First-principles data

r2SCAN, harmonic, at constant volume predicts that NiSnSb [Pmn2_1, No. 31] has a r2SCAN harmonic phonon heat capacity at 298 K of 71.7 J/(mol K).

r2SCAN, harmonic, at constant volume gives Mn5Co3 [P4/mmm] a r2SCAN harmonic phonon heat capacity at 298 K of 181.6 J/(mol K).

r2SCAN, harmonic, at constant volume predicts that NaTl2ScF6 [Fm-3m, No. 225] has a r2SCAN harmonic phonon heat capacity at 298 K of 225 J/(mol K).

r2SCAN, harmonic, at constant volume gives Pb2Ta2O7 [Cmc2_1, No. 36] a r2SCAN harmonic phonon heat capacity at 298 K of 222 J/(mol K).

r2SCAN, harmonic, at constant volume predicts that Y9Sb7O24 [R3m] has a r2SCAN harmonic phonon heat capacity at 298 K of 804 J/(mol K).

r2SCAN, harmonic, at constant volume predicts that BaZr(BO3)2 [R-3c, No. 167] has a r2SCAN harmonic phonon heat capacity at 298 K of 164 J/(mol K).

r2SCAN, harmonic, at constant volume gives InO [I4/mmm, No. 139] a r2SCAN harmonic phonon heat capacity at 298 K of 41.6 J/(mol K).

r2SCAN, harmonic, at constant volume predicts that Fe8Rh3Pd [Immm, No. 71] has a r2SCAN harmonic phonon heat capacity at 298 K of 276 J/(mol K).

r2SCAN+rVV10, harmonic, at constant volume predicts that Ba3Ge2Si2Te [I-42m, No. 121] has a r2SCAN harmonic phonon heat capacity at 298 K of 189.6 J/(mol K).

Experimentally, Nb2N (phase not stated) has a heat capacity of 16.13 cal/(mol K) (293 K). r2SCAN, harmonic, at constant volume predicts that Nb2N [Pnnm] has a r2SCAN harmonic phonon heat capacity at 298 K of 60.9 J/(mol K).

r2SCAN, harmonic, at constant volume gives V2P [Pnnm, No. 58] a r2SCAN harmonic phonon heat capacity at 298 K of 63.3 J/(mol K).

r2SCAN, harmonic, at constant volume predicts that WOsB2 [P-6m2, No. 187] has a r2SCAN harmonic phonon heat capacity at 298 K of 72.8 J/(mol K).

r2SCAN, harmonic, at constant volume gives TiVN [P4/nmm, No. 129] a r2SCAN harmonic phonon heat capacity at 298 K of 57.6 J/(mol K).

r2SCAN, harmonic, at constant volume gives HgGaSbTe [R3m] (element: Hg) a r2SCAN harmonic phonon heat capacity at 298 K of 96.8 J/(mol K).

r2SCAN, harmonic, at constant volume gives YAlB2O6 [C2/c, No. 15] a r2SCAN harmonic phonon heat capacity at 298 K of 146 J/(mol K).

r2SCAN+rVV10, harmonic, at constant volume predicts that KHf2Se4 [Cmcm, No. 63] has a r2SCAN harmonic phonon heat capacity at 298 K of 168.0 J/(mol K).

In the lab, Be3N2 (Ia-3) shows a heat capacity of 64.8 J/(mol K) (298 K). r2SCAN, harmonic, at constant volume predicts that Be3N2 [R-3c, No. 167] has a r2SCAN harmonic phonon heat capacity at 298 K of 68.5 J/(mol K).

r2SCAN, harmonic, at constant volume predicts that TiVB2 [Amm2, No. 38] has a r2SCAN harmonic phonon heat capacity at 298 K of 67.6 J/(mol K).

r2SCAN, harmonic, at constant volume gives Sr3Zn3Al [Cmcm, No. 63] a r2SCAN harmonic phonon heat capacity at 298 K of 170.1 J/(mol K).

r2SCAN, harmonic, at constant volume predicts that pyrite-type ZnSe2 [Pa-3] has a r2SCAN harmonic phonon heat capacity at 298 K of 71.7 J/(mol K).

r2SCAN, harmonic, at constant volume predicts that Y2Au3Al5 [Cmc21] (element: Al) has a r2SCAN harmonic phonon heat capacity at 298 K of 231 J/(mol K).

r2SCAN+rVV10, harmonic, at constant volume predicts that LiBiBr4 [C2/m, No. 12] has a r2SCAN harmonic phonon heat capacity at 298 K of 145.2 J/(mol K).

r2SCAN, harmonic, at constant volume predicts that CaMgAlPN4 [P31] has a r2SCAN harmonic phonon heat capacity at 298 K of 128.0 J/(mol K).

r2SCAN+rVV10, harmonic, at constant volume gives MgCd4Te5 [I-4, No. 82] (element: Te) a r2SCAN harmonic phonon heat capacity at 298 K of 241 J/(mol K).